Crystal; Theory; Remark; ΔEc (film relative to the substrate) [eV]
film of LiNbO2(0001) (P63/mmc) on Sr3BiN(110) (Pm-3m); r2SCAN+rVV10 with HSE06 band edges; -; 0.66
film of CuInTe2(110) (I-42d) on CdSe(110) (F-43m); r2SCAN+rVV10 with HSE06 band edges; this method missed its lab check; 0.47
film of GaAs(100) (F-43m) on GaP(100) (F-43m), lattice match 2; HSE06; this method missed its lab check; -0.37
film of Si(110) (Fd-3m) on CuGaSe2(110) (I-42d); HSE06; this method missed its lab check; -0.01